antipolar orthorhombic zirconia, absolute temperature 600 K by DFT (r2SCAN) → lattice thermal conductivity (a) 6.0 W/(m K), lattice thermal conductivity (b) 4.8 W/(m K), lattice thermal conductivity (c) 5.8 W/(m K)
Ba3PuRe2N8 (P-3m1) by DFT (r2SCAN) → electron mass (in the ab plane) 9.5 m_e, electron mass (along c) 6.2 m_e
monoclinic Ba2SrTc2N6 (barium strontium technetium nitride) (C2/m) by DFT (r2SCAN) → distance to the next valence band 0.22 eV
cubic K2SCl6 (Fm-3m) by DFT (PBEsol) → static dielectric constant 10
Nb3V (Cmcm), -2% uniaxial strain along [001] by DFT (r2SCAN) → volume 17 Å³ per atom
monoclinic intermetallic Pt2CuAu8 (C2/m) by DFT (r2SCAN) → width of hyperbolic range 0.00 eV, mean interband ε2 from 800 to 2500 nm 23
Ag2SnTe2Se (Cmc21) by r2SCAN+SOC (remark: The undoped crystal's own electrons and holes change the coefficient by 10 μV/K or more up to 10¹⁹ per cm³ at 300 K, up to 10²⁰ at 600 K and up to 10²⁰ at 900 K, and the second set's often at heavier doping and lower temperature too. Those values, of which some even have their sign reversed, hang on the gap, and on giving electrons and holes the same relaxation time. r2SCAN usually makes a gap too narrow. HSE06 gives these bands a gap of 0.37 eV) → undoped carriers of each sign (300 K) 5.2e+17 per cm³, undoped carriers of each sign (600 K) 4.7e+18 per cm³, undoped carriers of each sign (900 K) 2e+19 per cm³
monoclinic BaEuVO4 (barium europium vanadium oxide) (C2) by hybrid DFT (HSE06) → sizes of the largest moments within atomic spheres (Eu) 6.50 μB, sizes of the largest moments within atomic spheres (V) 1.25 μB